Calculated properties

crystal, symmetry, system, functional, H adsorption energy (HSE06) [eV]
CaB2C6, Fmm2, (010) surface, the study of adsorption in HSE06 (starting from r²SCAN's structures), -0.22